Computed values

When LaMgPt2Ga (No. 119) is calculated with r²SCAN, the width of hyperbolic range is 0.00 eV and the mean interband ε2 from 800 to 2500 nm is 44.
When MgPd6Si4 (P-6m2) is calculated with r²SCAN, the width of hyperbolic range is 0.00 eV and the mean interband ε2 from 800 to 2500 nm is 36.
When TiNi6Ge (No. 123) is calculated with r²SCAN, the width of hyperbolic range is 0.00 eV and the mean interband ε2 from 800 to 2500 nm is 50.
When La3Mg3Pt2In (No. 189) is calculated with r²SCAN, the width of hyperbolic range is 0.00 eV and the mean interband ε2 from 800 to 2500 nm is 44.
We ran r²SCAN on LaAu4Si2 (Cmmm) and found that its width of hyperbolic range is 0.00 eV and its mean interband ε2 from 800 to 2500 nm is 31.
We ran r²SCAN on Ca2PdIn6 (No. 164) and found that its width of hyperbolic range is 0.00 eV and its mean interband ε2 from 800 to 2500 nm is 53.
When Ba2Pd4GeBi3 (P-4m2) is calculated with r2SCAN+rVV10, the width of hyperbolic range is 0.00 eV and the mean interband ε2 from 800 to 2500 nm is 30.
When Ba2SrGa2Si2 (No. 71) is calculated with r²SCAN, the width of hyperbolic range is 0.30 eV and the mean interband ε2 from 800 to 2500 nm is 11.
When Ag2BiGeTe4 (I-42m) is calculated with r2SCAN+rVV10, the width of hyperbolic range is 0.29 eV and the mean interband ε2 from 800 to 2500 nm is 5.6.
We ran r²SCAN on CaLaPtGa (No. 38) and found that its width of hyperbolic range is 0.00 eV and its mean interband ε2 from 800 to 2500 nm is 40.
We ran r2SCAN+rVV10 on BaPd2InSb (No. 129) and found that its width of hyperbolic range is 0.00 eV and its mean interband ε2 from 800 to 2500 nm is 37.
We ran r²SCAN on NbMo (No. 65) and found that its width of hyperbolic range is 0.00 eV and its mean interband ε2 from 800 to 2500 nm is 36.
When CaHgPb (No. 194) is calculated with r²SCAN, the width of hyperbolic range is 0.01 eV and the mean interband ε2 from 800 to 2500 nm is 33.
We ran r2SCAN+rVV10 on YInBi2 (No. 123) and found that its width of hyperbolic range is 0.00 eV and its mean interband ε2 from 800 to 2500 nm is 43.
When Mg2PtCu (No. 119) is calculated with r²SCAN, the width of hyperbolic range is 0.00 eV and the mean interband ε2 from 800 to 2500 nm is 17.
We ran r²SCAN on Ca4Ag2Zn (No. 166) and found that its width of hyperbolic range is 0.00 eV and its mean interband ε2 from 800 to 2500 nm is 40.